First-principles data

tetragonal Zr4Co3Al16 (space group No. 123) by r²SCAN -> theoretical band gap 0.00 eV
triclinic C24H24MnN6O4 (space group No. 2) by r2SCAN+rVV10 -> elastic stiffness constant C45 -2.3 GPa, elastic stiffness constant C46 -1.8 GPa, elastic stiffness constant C56 -1.7 GPa
trigonal LaAgCdAs2 (space group No. 156) by HSE06 -> theoretical minimum vertical band gap 1.043 eV, directionally averaged hole effective mass (harmonic mean) 0.174 m_e
amorphous Ga43Sn26In25W6 oxide by r2SCAN+rVV10 (remark: a learned potential made the glass) -> minimum thermal conductivity κ_min at 300 K from the Cahill model 0.93 W/m-K, Cahill–Pohl κ_min in the high-temperature limit 1.0 W/m-K, compressional wave velocity 5.04 km/s, shear sound velocity 2.59 km/s
trigonal RbPt2S3 (space group No. 164) by HSE06 -> theoretical band gap 2.25 eV
orthorhombic Li8La7Ge10 (space group No. 65) by r²SCAN -> average Bader volume per Li atom 3.6 Å3, average Bader volume per La atom 24.4 Å3, average Bader volume per Ge atom 34.1 Å3
Zn0.625Cd0.375S0.5625Se0.4375/AlAs0.6875P0.3125 on Ge(110) by HSE06 with spin–orbit coupling -> VBO (Zn0.625Cd0.375S0.5625Se0.4375 − AlAs0.6875P0.3125) -0.662 eV, theoretical energy gap of Zn0.625Cd0.375S0.5625Se0.4375 2.27 eV, theoretical energy gap of AlAs0.6875P0.3125 1.98 eV
Fe3NiP2 (space group Pmc21) by r2SCAN with spin–orbit coupling -> orbital moment μ_L of Ni for spins parallel to the c axis 0.012 Bohr magnetons, Ni orbital moment for magnetization along the b axis 0.013 Bohr magnetons
PbRuF6 (space group P-1) by r2SCAN shifted to the HSE06 gap -> static refractive index n(0) 1.74, clamped-ion dielectric permittivity ε(∞) 3.04, optical constant n at 589 nm 1.83, static electronic birefringence 0.081, optical anisotropy Δn (589 nm) 0.172, threshold energy for direct absorption of 1 per micrometer 2.32 eV
orthorhombic Sr2BiAlS5 (space group No. 36) by r²SCAN -> α_h 2.85, E_b (hole polaron) 85 meV, polaron effective mass m_p* (holes) 2.0 m_e, average longitudinal optical (LO) phonon energy 29 meV
trigonal HfTi2C3 (space group No. 164), spin-orbit: if heavy by the Boltzmann equation for a metal (on r2SCAN's electron-phonon coupling, with PBEsol's spin-orbit correction) -> phonon contribution to the electrical resistivity at 300 K 14.01 μΩ-cm, minimum over directions of the phonon-limited resistivity ρ at 300 K (r2SCAN, with SOC correction if any) 13.55 μΩ-cm, r2SCAN electrical resistivity anisotropy ratio (max/min, including any SOC correction) 1.05, r2SCAN electron mean free path at 300 K, including any spin-orbit correction 20.9 nm, τ_Drude (300 K, r2SCAN, SOC-corrected where applicable) 25.8 fs, ρ(300 K) for 8 nm × 8 nm wire (r2SCAN, SOC-corrected where applicable) 45.5 μΩ-cm
Ba2BiInSe5 (space group Cmc21), on the r2SCAN+rVV10 structure by G0W0@r2SCAN, plus r2SCAN's shift by spin-orbit coupling -> theoretical band gap 1.98 eV; vs experimental value: optical gap = 1.4 eV (powder, 298 K, diffuse reflectance)